Calculated properties

With rev-vdW-DF2, we obtain for GaBr3Cl6 [No. 148] an atomic volume of 27.8 A^3/atom.